DFT results

At the HSE06 level, C8H10BaN4O8 (P-1) shows a calculated least direct gap of 4.79 eV and a calculated band gap with spin-orbit coupling of 4.77 eV.

According to r²SCAN+rVV10, Rb4BeSb2 (R-3m) has a calculated least direct gap of 1.38 eV and a calculated band gap with spin-orbit coupling of 1.23 eV.

At the HSE06 level, NaCuUTe3 (Cmcm) shows a calculated least direct gap of 1.65 eV.

At the r²SCAN level, InCuTlF6 (Imma) shows a calculated least direct gap of 0.97 eV and a calculated band gap with spin-orbit coupling of 0.96 eV.